Al2ZrY (Pmmm)
functional: r²SCAN
field gradient Vzz (Al): -2.29 ×10²¹ V/m²
field gradient's asymmetry (Al): 0.14
quadrupole coupling size (Al): 8.12 MHz
highest NQR line (Al): 2.43 MHz

PtNiGe2 (P2_1/m)
functional: r²SCAN
field gradient Vzz (Ni): -2.41 ×10²¹ V/m²
field gradient's asymmetry (Ni): 0.12
quadrupole coupling size (Ni): 9.42 MHz
highest NQR line (Ni): 4.72 MHz